Simulation summary

SCAN gives BiO<sub>4</sub>Sc (Cmmm) (+1% biaxial strain in the (010) plane) a volume of 13.1 Å³ per atom.
DFT (r2SCAN) gives Pt<sub>2</sub>Si<sub>2</sub>Yb (I4/mmm) a Fermi-level DOS including spin-orbit effects of 1.20 per eV per atom.
DFT (r2SCAN) predicts that LaRu2PN (Cmcm) has an intrinsic resistivity at 300 K of 68.0 uOhm cm.
perturbation theory (r²SCAN) predicts that orthorhombic BaCu<sub>2</sub>Se<sub>2</sub> has an ε<sub>inf</sub> specified in the AMSET settings of 9.0.
DFT (r2SCAN) gives N<sub>5</sub>O<sub>2</sub>Zr<sub>5</sub> (Cm) an elastic stiffness constant C<sub>44</sub> of 66.6 GPa, an elastic stiffness constant C<sub>55</sub> of 130 GPa, an elastic stiffness constant C<sub>66</sub> of 158 GPa, an elastic stiffness constant C<sub>15</sub> of -23.5 GPa, an elastic stiffness constant C<sub>25</sub> of -10.9 GPa and an elastic stiffness constant C<sub>35</sub> of 2.1 GPa.
DFT-PBEsol gives Al<sub>6</sub>BiSbTe<sub>4</sub> (P4/nmm) (2 + 2 superlattice) a formation energy per atom of -0.14 eV atom⁻¹.
DFT (r2SCAN) predicts that Mn2C (Pnnm) has a crystal density of 6.39 g/cm3.
r²SCAN+rVV10 shifted to the HSE06 gap predicts that C<sub>3</sub>H<sub>10</sub>CdCl<sub>3</sub>N (Pnma) has a lowest photon energy with direct absorption coefficient α<sub>dir</sub> ≥ 1 μm⁻¹ of 6.04 eV, a calculated energy difference ΔE (absorption onset minus band gap) of 0.27 eV, a lowest photon energy with direct absorption coefficient α<sub>dir</sub> ≥ 10 μm⁻¹ of 6.37 eV, a linear absorption coefficient (direct transitions, 589 nm) of 0.00 per μm and a limiting efficiency of a 0.5-micrometre-thick solar cell based on the direct absorption spectrum of 0.0 %.
r²SCAN+rVV10 predicts that Ag<sub>2</sub>HgSe<sub>3</sub>SiTe (Cm) has an elastic stiffness constant C<sub>11</sub> of 76.3 GPa, an elastic stiffness constant C<sub>12</sub> of 27.9 GPa, an elastic stiffness constant C<sub>13</sub> of 41.3 GPa, an elastic stiffness constant C<sub>22</sub> of 46.8 GPa, an elastic stiffness constant C<sub>23</sub> of 28.2 GPa and an elastic stiffness constant C<sub>33</sub> of 49.7 GPa.
DFT (r2SCAN) gives L12 Pt<sub>3</sub>Zr a lowest optical-branch frequency at the BZ center (negative for an imaginary mode) of 112.2 cm⁻¹.
DFT (r2SCAN) predicts that AgAu<sub>4</sub>Sn (C2/m) has an Au–Au nearest-neighbor distance of 2.93 angstrom, a shortest Au–Sn distance of 2.93 angstrom and a shortest Ag–Au distance of 2.94 angstrom.
DFT (r2SCAN) gives BiPd<sub>14</sub>Pt (Amm2) an electric field gradient V<sub>zz</sub> at Bi of 7.02 ×10²¹ V/m², a Bi quadrupolar coupling constant C<sub>Q</sub> (absolute value) of 71.6 MHz and a highest-frequency Bi NQR line of 11.9 MHz.
r²SCAN+rVV10 gives orthorhombic BaPdS<sub>2</sub>(010) covered by trigonal NiTe<sub>2</sub>(0001) a minimum distance across the interface d<sub>min</sub> of 3.45 angstrom and an interface dipole potential step ΔV of 1.28 eV.
r²SCAN+rVV10 predicts that AlGe<sub>4</sub>InNa<sub>2</sub> (Cc) has a formation energy per atom of -0.14 eV atom⁻¹.
optPBE-vdW gives NiSi2 (Fm-3m) a lowest optical-branch frequency at the BZ center (negative for an imaginary mode) of 284.8 cm⁻¹.
DFT (r2SCAN) predicts that ZrTiGa2 (P4/mmm) has a net magnetic moment μ of 0.00 μ_B/atom.
r²SCAN+rVV10 with HSE06 band edges gives an O-for-S substitution in CsCuS<sub>4</sub> (P2<sub>1</sub>2<sub>1</sub>2<sub>1</sub>) (site 4a at 0.18 0.9 0.1, in the growth that favours it most) (remark: further charges may be stable) a formation energy (E<sub>F</sub> = E<sub>g</sub>/2) of 1.46 eV.
hybrid DFT (HSE06) predicts that the (11-20) surface of Sr2NiGe (R3m) (4.2 Å film) (remark: doubtful: it includes the strain energy of another functional's geometry) has a specific surface energy of 0.65 J/m2.
DFT (r2SCAN) predicts that a dilute Cu solute in Ti6Sn2O (P-3m1) (remark: it replaces Sn; with a chemical potential of -1.06 eV for the replaced atom) has a solution energy relative to the elemental solute of 0.45 eV.
hybrid DFT (HSE06) gives chalcopyrite AgGaSe<sub>2</sub> a calculated lowest direct bandgap of 1.421 eV. In experiments on it, the band gap is 1.8 eV (chalcopyrite, 298 K).
HSEsol predicts that a (001)-cut slab of LaSn (about 13 Å thick, with Sr for the outermost La) has a calculated band gap of 0.00 eV.
DFT (r2SCAN) gives EuGe<sub>4</sub>In<sub>2</sub>Ir<sub>4</sub> (I-42m) a shear modulus of elasticity of 82.3 GPa, a Young's modulus (Y) of 208 GPa, a Poisson coefficient of 0.27, a crystal density of 11.4 g/cm3, a bulk modulus of elasticity of 149 GPa and a universal anisotropy index (5G_V/G<sub>R</sub> + K<sub>V</sub>/K<sub>R</sub> − 6) of 0.24.
r²SCAN+U shifted to the HSE06 gap gives CaCrLaMoO<sub>6</sub> (Pc) an index of refraction at 589 nm for light polarized 24° from the c-axis of 1.69, an index of refraction at 12° to the a-axis for a wavelength of 589 nm of 2.00 and a refractive index at 589 nm for light polarized along b of 2.02.
DFT (r2SCAN) predicts that EuInRh (Pnma) has a bulk elastic modulus of 78 GPa.
DFT (r2SCAN) gives BNdO<sub>3</sub> (Pnma) a shear modulus of elasticity of 58 GPa and a Young's modulus (Y) of 151 GPa.
DFT (r2SCAN) predicts that Au<sub>3</sub>Ca<sub>6</sub>Zn (P2<sub>1</sub>/m) has an electric field gradient V<sub>zz</sub> at Zn of -0.44 ×10²¹ V/m², a Zn quadrupolar coupling constant C<sub>Q</sub> (absolute value) of 1.31 MHz and a highest-frequency Zn NQR line of 0.393 MHz.
PET-MAD-S 1.6 (machine-learned potential) gives Mg<sub>2</sub>SeTe<sub>3</sub>Zn<sub>2</sub> (R3m) (+2% uniaxial strain along [11-20], other dimensions held) a lowest optical-branch frequency at the BZ center (negative for an imaginary mode) of 29.27 cm⁻¹.
DFT (r2SCAN) gives Ag<sub>4</sub>BaGe<sub>2</sub> (Cmmm) a volume-normalised absorption cross-section of a small spherical particle in water over 400–700 nm of 22 μm²/μm³ and a volume-normalised absorption cross-section of a small spherical particle in water over 700–1350 nm of 8.2 μm²/μm³.
DFT (r2SCAN) gives PdSnSb2 (Cmmm) a N(E) within ~0.2 eV of E<sub>F</sub> of 0.533 states/eV per atom and a mean carrier speed at the Fermi energy of 7.890 10⁵ m/s.
DFT (r2SCAN) gives LiCa<sub>2</sub>C<sub>3</sub>H (P4/mbm) an effective mass of electrons of 1.10 m0.
DFT (r2SCAN) predicts that Ru has a bulk elastic modulus of 340 GPa. In the lab, it shows a bulk modulus of 316 GPa.
hybrid DFT (HSE06) gives BaF<sub>8</sub>MgZn<sub>2</sub> (P-1) a calculated band gap of 6.81 eV.